DFT results

According to PBEsol+SOC, tetragonal Sc2CoAl (P4/mmm, No. 123) (remark: another spin order may be lower) has a net magnetic moment of 0.54 μB per formula unit.

At the r2SCAN level, tetragonal YTl (P4/mmm, No. 123) shows a magnetic moment of 0.00 μB per formula unit.

According to r2SCAN, Ba4SiTe2 (I-42d) has a net magnetic moment of 0.00 μB per formula unit.

According to PBE+U, orthorhombic BaCuF4 (Cmc2_1, No. 36) (remark: other calculations of this phase find no net moment) has a net moment per formula unit of 1.00 μB.

At the r2SCAN level, orthorhombic Ho5Pt2Te2 (Cmce, No. 64) (remark: 4f moments left out) shows a total magnetic moment of 0.00 μB per formula unit.

At the PBEsol level, tetragonal NdRh2B2C (I4/mmm, No. 139) (remark: another spin order may be lower) shows a total spin moment per formula unit of 2.98 μB.

At the r2SCAN level, trigonal MnAs2O6 (P-31m, No. 162) shows a net magnetic moment of 0.00 μB per formula unit.

According to r2SCAN, tetragonal ScZr3Sb2 (P4/nmm, No. 129) has a magnetic moment of 0.00 μB/formula unit.

According to r2SCAN+U, Rb2Np3RuO12 (P-1) has a magnetic moment per formula unit of 3.00 μB.

At the r2SCAN+U level, tetragonal Mg2MnVO4 (I-4m2, No. 119) shows a magnetic moment of 0.00 μB/formula unit.

At the r2SCAN+rVV10 level, Ni4Bi2S (C2/m) shows a magnetic moment of 0.00 μB/formula unit.

According to r2SCAN, orthorhombic Y2Co5Si4 (Fmmm, No. 69) has a total spin moment of 0.00 μB per formula unit.

At the OFR2 level, orthorhombic Fe2PtNiSi4 (Amm2, No. 38) (remark: another spin order may be lower) shows a total magnetic moment per formula unit of 2.50 μB.

According to r2SCAN, trigonal Ni9GaGe2 (P-3m1, No. 164) (remark: another spin order may be lower) has a magnetic moment of 1.47 μB/formula unit.

According to vdW-DF3-opt2, trigonal NbTeSe (P3m1, No. 156) has a magnetic moment of 0.00 μB/formula unit.

At the r2SCAN level, orthorhombic CaAcV2O6 (Pmn2_1, No. 31) shows a magnetic moment per formula unit of 0.00 μB.